Computed values

At the r2SCAN level, monoclinic Ba₂N₁₈Sr₄W₆Y₃ (space group C2/m, No. 12) shows a magnetic moment of 0.00 μB/formula unit. At the HSE06 level, Mn2AlGaN (space group P4/mmm) (remark: another spin order may be lower) shows a magnetic moment of 7.30 μB/formula unit. At the r²SCAN+rVV10 level, tetragonal ClGdTe (space group P4/nmm, No. 129) shows a magnetic moment of 0.00 μB/formula unit. According to r2SCAN, PbHfGeTe4 (space group P21/m) has a magnetic moment of 0.00 μB/formula unit. At the HSE12s level, Sr2RuTlO6 (space group Fm-3m) (remark: not the ground state) shows a magnetic moment of 3.0 μB/formula unit. At the r2SCAN level, cubic BaFeO3 (space group Pm-3m) shows a magnetic moment of 4.0 μB/formula unit. According to PBEsol+SOC, orthorhombic PdSiV (space group Pnma, No. 62) (remark: other calculations of this phase find no net moment) has a magnetic moment of 0.55 μB/formula unit. At the LDA level, rutile vanadium(IV) oxide shows a magnetic moment of 0.87 μB/formula unit. At the B3LYP level, monoclinic O₁₅PoZn₁₆ (space group Cm, No. 8) shows a magnetic moment of 0.00 μB/formula unit. At the r2SCAN level, YBeScO4 (space group Pnma) shows a magnetic moment of 0.00 μB/formula unit. According to r²SCAN+D4, tetragonal bismuth(III) oxyiodide has a magnetic moment of 0.00 μB/formula unit. According to r2SCAN, hexagonal Al₃NZr₅ (space group P6₃/mcm, No. 193) has a magnetic moment of 0.00 μB/formula unit. At the r2SCAN level, cubic CdFe₃ (space group Pm3̄n, No. 223) (remark: another spin order may be lower) shows a magnetic moment of 8.21 μB/formula unit. According to r2SCAN, tetragonal AlKO₄Ti (space group I4̄, No. 82) has a magnetic moment of 0.00 μB/formula unit. According to r2SCAN, CsKV2F8 (space group P4/nmm) has a magnetic moment of 0.00 μB/formula unit. At the PBEsol level, PrRh4Ga (space group P6/mmm) (remark: 4f moments left out) shows a magnetic moment of 0.00 μB/formula unit. At the HSE06 level, LaCuNb2O7Cl (space group P4/mmm) (remark: other calculations of this phase find no net moment) shows a magnetic moment of 1.00 μB/formula unit. According to r²SCAN+rVV10, monoclinic B₄H₂Li₄O₉ (space group C2, No. 5) has a magnetic moment of 0.00 μB/formula unit. According to r²SCAN+rVV10, cubic Mg₃MnO₄ (space group Pm3̄m, No. 221) has a magnetic moment of 0.00 μB/formula unit. According to BEEF-vdW, monoclinic Fe₂NiPd₃ (space group C2/m, No. 12) (remark: another spin order may be lower) has a magnetic moment of 7.60 μB/formula unit. According to r2SCAN, tetragonal CoCu₆Ni₈ (space group I4/m, No. 87) has a magnetic moment of 6.51 μB/formula unit. At the r²SCAN+rVV10 level, Ti4CO2 (space group C2/m) shows a magnetic moment of 0.00 μB/formula unit. At the r2SCAN level, tetragonal Ir₉Nb₅Pd₂Re₄ (space group P4/mmm, No. 123) shows a magnetic moment of 0.00 μB/formula unit. According to TPSS, rhombohedral Ag₄GaMn₂Si (space group R3̄m, No. 166) (remark: another spin order may be lower) has a magnetic moment of 8.25 μB/formula unit.